First-principles data

At the r²SCAN level, YRh2Zn3 (space group P6/mmm) shows a calculated band gap of 0.00 eV. According to HSE, C$_{10}$H$_{8}$HgI$_{2}$N$_{2}$S$_{2}$ (space group C2/c) has a calculated band gap of 3.97 eV.